DFT (PBEsol) predicts that F2HLi in R-3m, #166 has a cell volume (hexagonal axes, 12 atoms) of 100.9 Å³.
DFT (r2SCAN) gives La3Tl in Pm-3m a cell volume of 130.2 Å³, a number of atoms in the cell of 4 and a volume per atom of 32.55 Å³.
vdW-DF3-opt2 predicts that C2CrTi in R3m, #160 has a cell volume (hexagonal axes) of 110.0 Å³ and a number of atoms in the cell of 12.
DFT (PBEsol) gives KHfCl3 in P63/mmc a cell volume of 250.9 Å³ and a number of formula units Z of 2.
vdW-DF-cx predicts that MoP3TaW in Cm, #8 has a cell volume of 178.4 Å³ and a number of formula units Z of 2.
DFT-LDA gives RhCuAl2 in P4/mmm a cell volume of 50.85 Å³, a number of formula units Z of 1 and a volume per atom of 12.71 Å³.
SevenNet-l3i5 (machine-learned potential) gives Ga2PtRuTi2 in P-6m2, #187 a cell volume of 91.04 Å³ and a number of atoms in the cell of 6.
DFT (r2SCAN) gives Bi2In5 in C2/m, #12 a cell volume (28 atoms) of 828.8 Å³ and a volume per atom of 29.60 Å³.
DFT (r2SCAN) gives MoN4Sc2 in Fd-3m, #227 a cell volume (Z = 8) of 678.7 Å³.
DFT (r2SCAN) gives AlF6Na3 in R3, #146 a cell volume (hexagonal axes, 30 atoms) of 357.0 Å³ and a volume per atom of 11.90 Å³.
DFT (r2SCAN) predicts that Co5MoTi6 in Cmmm, #65 has a cell volume of 328.3 Å³, a number of atoms in the cell of 24 and a volume per atom of 13.68 Å³.
WC gives BaO3Sr2 in Immm, #71 a cell volume of 227.0 Å³ and a number of formula units Z of 2.
DFT (r2SCAN) gives InO2Rb in R-3m, #166 a cell volume (hexagonal axes, Z = 3) of 186.1 Å³ and a volume per atom of 15.51 Å³.
DFT (r2SCAN) gives FSeY in P4/nmm, #129 a cell volume of 106.3 Å³, a number of atoms in the cell of 6 and a volume per atom of 17.71 Å³.
MACE-MPA-0 (machine-learned potential) predicts that RuTi3 in Cmcm, #63 has a cell volume (16 atoms) of 249.8 Å³.
DFT (r2SCAN) gives Ir8Ni3 in C2/m, #12 a cell volume (22 atoms) of 293.0 Å³.
r2SCAN+rVV10 gives CdO3Sn in Pnma, #62 a cell volume of 240.2 Å³ and a number of formula units Z of 4.
hybrid DFT (HSE06) predicts that AgCsO in I4/mmm, #139 has a cell volume (Z = 8) of 667.6 Å³.
DFT (r2SCAN) gives Ba3Sr4Ca5 in P-1 a cell volume (Z = 1) of 646.3 Å³.
DFT (r2SCAN) predicts that GdRu4Sn6 in I-42m, #121 has a cell volume (22 atoms) of 463.3 Å³ and a volume per atom of 21.06 Å³.
DFT (PBE) gives B5Hf2Nb4 in C2, #5 a cell volume of 304.0 Å³ and a number of atoms in the cell of 22.
SevenNet-l3i5 (machine-learned potential) predicts that LaNbO4 in P-4m2, #115 has a cell volume of 77.40 Å³ and a number of atoms in the cell of 6.
DFT (PBEsol) gives AgCuHg5 in I4mm, #107 a cell volume (Z = 2) of 274.4 Å³ and a volume per atom of 19.60 Å³.
DFT (r2SCAN) predicts that OSZn2 in I-42d, #122 has a cell volume of 243.4 Å³, a number of atoms in the cell of 16 and a volume per atom of 15.21 Å³.
DFT (r2SCAN) gives AlGa7P8 in F-43m, #216 a cell volume of 1299 Å³ and a number of formula units Z of 4.
hybrid DFT (HSE06) gives K4Na2O3 in C2/m, #12 a cell volume (18 atoms) of 360.0 Å³.
DFT (r2SCAN) predicts that GaHfMo in Imma, #74 has a cell volume (Z = 4) of 206.9 Å³ and a volume per atom of 17.24 Å³.
DFT (r2SCAN) gives Br3O10Se2Y5 in C2/m, #12 a cell volume of 670.8 Å³, a number of atoms in the cell of 40 and a volume per atom of 16.77 Å³.
DFT (r2SCAN) predicts that La2(SO4)3 in R-3c has a cell volume (hexagonal axes) of 2001 Å³ and a number of atoms in the cell of 102.
r2SCAN+rVV10 gives In2Se5Zn2 in Pc, #7 a cell volume (36 atoms) of 911.2 Å³.
DFT (PBEsol) gives CuO2Tl in P63/mmc, #194 a cell volume of 121.9 Å³ and a number of formula units Z of 2.
DFT-LDA predicts that Au2Lu in I4/mmm, #139 has a cell volume (6 atoms) of 113.0 Å³.